First-principles data

DFT (r2SCAN) predicts that Y3ScSn2 in Ibam has a saturation magnetic polarisation Js of 0.010 T and a spin polarization P at the Fermi energy of 10 %.
DFT (r2SCAN) gives Hf5 Ir3 in P6₁22 an average volume per atom of 19.0 Å³/atom.
r²SCAN+rVV10 predicts that Pt(100) (Fm-3m) grown on NdCuS₂(011) (P2₁/c) has a shortest distance across the interface of 2.27 Å and an interfacial dipole of 1.17 eV.
hybrid DFT (HSE06) gives Cr4 Nb1 Zr1 in F-43m a frequency of the lowest Γ-point optical mode (negative values denote imaginary frequencies) of 198.1 cm-1.